DFT results

Crystal	Symmetry	Method	Phonon free energy at 50 K [meV/atom]	Phonon free energy at 100 K [meV/atom]	Phonon free energy at 200 K [meV/atom]	Phonon free energy at 298 K [meV/atom]	Phonon free energy at 600 K [meV/atom]	Phonon free energy at 1000 K [meV/atom]
C6H6NO8PrS	No. 2	r2SCAN+rVV10	170	169	163	152	98	-17